rhombohedral AlLaO₃, p-type transport by r²SCAN + SOC -> thermoelectric power at 600 K and a carrier density of 1e+18 cm⁻³ 837 μV K⁻¹, thermoelectric power at 600 K and a carrier density of 1e+19 cm⁻³ 639 μV K⁻¹, thermoelectric power at 600 K and a carrier density of 1e+20 cm⁻³ 441 μV K⁻¹, thermoelectric power at 600 K and a carrier density of 1e+21 cm⁻³ 248 μV K⁻¹
SrCaC₂O₆ (Pmc2₁, orthorhombic), at 300 K by r2SCAN meta-GGA -> isochoric heat capacity Cv 2.18 MJ/(m³ K)
Nb₅TaAsSb₅ (Imm2, orthorhombic) by MACE-MPA-0 (machine-learned potential) (remark: without LO-TO splitting) -> ω_max(Γ) 218 cm^-1
CdSrKBr₅ (C2/c, monoclinic) by r²SCAN+rVV10 shifted to the HSE06 gap -> n(589 nm) for E ⊥ bc 1.74, refractive index at 589 nm for light polarized along b 1.75, refractive index at 589 nm for light polarized along c 1.76
AgIrCa₂ (P4/mmm, tetragonal) by r2SCAN meta-GGA -> ε′(633 nm) -14, dielectric loss factor ε″ at 633 nm wavelength 11
Sn₂TeSe₅S (Cm, monoclinic) by SCAN -> mh* (harmonic average over directions) 0.646 m_0
Li2SrBr4 (C2/m) by r²SCAN+D3(BJ)-ATM -> effective mass of electrons 0.37 m_0
Zn₄Rh₂La (P4₂/mnm, tetragonal) by r2SCAN meta-GGA -> ħω_ph at 50% of cumulative ρ(77 K) 8.8 meV
LaRh2Sn2 (P4/nmm) by r2SCAN meta-GGA -> La 5d contribution to N(EF) in states per eV per La atom 0.79, La 4f contribution to N(EF) in states per eV per La atom 0.090, Rh 4d contribution to N(EF) in states per eV per Rh atom 0.55, Sn 5s contribution to N(EF) in states per eV per Sn atom 0.048, Sn 5p contribution to N(EF) in states per eV per Sn atom 0.43
Ni₅Ir (P-62m, hexagonal), +1.5% biaxial strain in the (0001) plane, other dimensions held by PBEsol+DMFT -> largest persistent d-electron local moment in the paramagnet 0.305 μB, largest unscreened (instantaneous) d-shell local moment 1.064 μB, m*/m_band 1.807
Chevrel phase Mo₆InS₈, (10-11) slab, outermost layer In, subsurface S by r2SCAN meta-GGA -> WF 4.49 eV
alpha-PbO, La_Pb defect by HSE06 hybrid DFT (remark: further charges may be stable) -> E(+/0) - E_VBM 1.94 eV, E_CBM - E(+/0) 0.02 eV